First-principles data

cubic NiRh3 in Pm-3m, no. 221, (111) surface
functional: RPBE
Ead of N using RPBE: -0.23 eV
Ead of O using RPBE: 0.42 eV
RPBE adsorption energy difference E_ads(N) − E_ads(O): -0.65 eV

triclinic Sc7ZrNiCuGe6 in P-1, no. 2, (010) surface
functional: RPBE
Ead of N using RPBE: -1.00 eV

tetragonal Y2Ru in I4/mcm, no. 140, (211) surface
functional: RPBE
Ead of N using RPBE: -1.83 eV